Formula	Symmetry	Method	Result
monoclinic MnPt2Se6	C2/m	r2SCAN+rVV10	energy above hull 23 meV/atom; cohesive energy 4.05 eV/atom; density 7.58 g/cm³; formation energy with spin-orbit coupling -0.495 eV/atom
monoclinic ZrTa2Te6	C2/m	r2SCAN+rVV10	resistivity times mean free path along worst axis 69.8 ×10⁻¹⁶ Ω m²
tetragonal CaRh2IrC	P4/mmm	DFT (r2SCAN)	colour CIELAB (L*) 80; colour CIELAB (a*) 2; colour CIELAB (b*) 4; colour CIELAB (C*) 4
orthorhombic Cs2MgTiS4	Fddd	r2SCAN+rVV10	formation energy -1.62 eV per atom
monoclinic BaSrBi2S5	Cm	AM05	mean electron effective mass 0.34 electron masses
tetragonal Ba2Ca2As2O	I4/mmm	hybrid DFT (HSE06)	calculated least direct gap 1.08 eV
orthorhombic AgCdAsO4	Fdd2	DFT (r2SCAN)	hole mass (along b) 2.1 m_e; hole mass (along a) 5.8 m_e; hole mass (along c) 17 m_e
orthorhombic Co6Ni5Ir	Cmmm	DFT (r2SCAN)	mean Bader charge (Co) 0.21 e; mean Bader charge (Ni) -0.11 e; mean Bader charge (Ir) -0.72 e